DFT results

formula & method & result \\
\hline
cubic SrZrO$_{3}$(110) covered by SiO$_{2}$(100) [P4$_{1}$2$_{1}$2] & r2SCAN+rVV10 & shortest distance across 1.60 Å \\
Ge$_{2}$Sb$_{2}$Te$_{5}$(0001) covered by MoC(10$\bar{1}$1) & r2SCAN+rVV10 & shortest distance across 2.75 Å; interface dipole -0.18 eV \\